crystal & space group & method & cell volume V [Å³] & number of formula units Z \\
\hline
C12H8MnN8 & P21 & r2SCAN+rVV10 & 604.9 & 2 \\